Computed values

* orthoferrite FeO3Sm: r²SCAN+U volume of the conventional unit cell (20 atoms) 233.8 Å³, volume per atom 11.69 Å³
* Zr4CoP (space group P4/mcc): r²SCAN+rVV10 volume of the conventional unit cell 220.8 Å³, number of atoms in the cell 12
* As2CaSn2 (space group No. 166): r²SCAN+rVV10 volume of the conventional unit cell (hexagonal axes, 15 atoms) 389.1 Å³
* CoCu5Ti6 (space group No. 35): DFT (PBEsol) volume of the conventional unit cell (Z = 2) 327.5 Å³
* AlC4Hf2Ti (space group No. 47): SevenNet-l3i5 (machine-learned potential) volume of the conventional unit cell 92.43 Å³, number of atoms in the cell 8, volume per atom 11.55 Å³
* RbNaMg2Sb2 (space group P4mm): PET-OMat-S (machine-learned potential) volume of the conventional unit cell 198.9 Å³, number of formula units Z 1
* CaCs2SSe3Zn2 (space group No. 8): PET-OMAD-S+D3(BJ) (machine-learned potential) volume of the conventional unit cell 470.8 Å³, number of atoms in the cell 18
* CrB-type CaSi: WC volume of the conventional unit cell 184.9 Å³, number of atoms in the cell 8
* ClH4K5 (space group No. 71): PBEsol+D3 volume of the conventional unit cell 478.8 Å³, number of formula units Z 2
* Ni2Sn3 (space group No. 164): DFT (PBEsol) volume of the conventional unit cell 92.59 Å³, number of formula units Z 1, volume per atom 18.52 Å³
* AlGd3O6 (space group No. 36): r2SCAN meta-GGA volume of the conventional unit cell 545.2 Å³, number of atoms in the cell 40
* RbCuZrS3 (space group Cmcm): DFT (PBEsol) volume of the conventional unit cell (Z = 4) 525.4 Å³, volume per atom 21.89 Å³
* CoCuP (space group No. 129): r2SCAN meta-GGA volume of the conventional unit cell 70.81 Å³, number of atoms in the cell 6, volume per atom 11.80 Å³
* InVTe4 (space group P-6m2): PBE+D3(BJ) volume of the conventional unit cell (Z = 1) 160.4 Å³, volume per atom 26.73 Å³
* Ca2ScTaO6 (space group I4/m): AM05 volume of the conventional unit cell 245.6 Å³, number of formula units Z 2
* B32KNa3P36 (space group No. 115): r2SCAN meta-GGA volume of the conventional unit cell 924.5 Å³, number of atoms in the cell 72
* Cu2GeS2Te2Zn (space group No. 5): r2SCAN meta-GGA volume of the conventional unit cell 360.0 Å³, number of atoms in the cell 16
* IrPt3Si4 (space group No. 6): DFT (PBEsol) volume of the conventional unit cell (Z = 1) 117.2 Å³
* BCu2InSe2Te2 (space group No. 1): HSEsol volume of the conventional unit cell 180.1 Å³, number of formula units Z 1
* SbTe2 (space group No. 164): r²SCAN+rVV10 volume of the conventional unit cell (3 atoms) 95.43 Å³
* Al2MgSe4 (space group No. 82): DFT (PBEsol) volume of the conventional unit cell 349.7 Å³, number of formula units Z 2
* IrNaS2 (space group No. 166): HSE06 hybrid DFT volume of the conventional unit cell (hexagonal axes) 212.9 Å³, number of atoms in the cell 12, volume per atom 17.74 Å³
* Ca16Mg3Sn13 (space group No. 38): r2SCAN meta-GGA volume of the conventional unit cell 1829 Å³, number of formula units Z 2, volume per atom 28.58 Å³
* AgCu5Zn4 (space group No. 123): r2SCAN meta-GGA volume of the conventional unit cell (Z = 1) 128.2 Å³, volume per atom 12.82 Å³
* O9Sc2Sr3Zr (space group No. 164): MACE-MPA-0 (machine-learned potential) volume of the conventional unit cell (Z = 1) 214.3 Å³, volume per atom 14.29 Å³
* BaBiNaZn (space group No. 216): r2SCAN meta-GGA volume of the conventional unit cell 522.3 Å³, number of formula units Z 4
* Ta3Au2 (space group I4/mmm): DFT (PBEsol) volume of the conventional unit cell 172.3 Å³, number of atoms in the cell 10
* HfMoSe4 (space group No. 164): PBE+D3(BJ) volume of the conventional unit cell 262.1 Å³, number of atoms in the cell 12
* PtSe4Ti (space group No. 164): GFN1-xTB (tight binding) volume of the conventional unit cell (Z = 2) 227.0 Å³, volume per atom 18.92 Å³
* HfInPo (space group P-3m1): r²SCAN+rVV10 volume of the conventional unit cell 177.7 Å³, number of atoms in the cell 6
* IrNbO6Pb2 (space group No. 225): CHGNet 0.3.0 (machine-learned potential) volume of the conventional unit cell (Z = 4) 532.6 Å³
* O4SiTi (space group No. 3): MACE-MPA-0 (machine-learned potential) volume of the conventional unit cell 290.4 Å³, number of formula units Z 3, volume per atom 16.13 Å³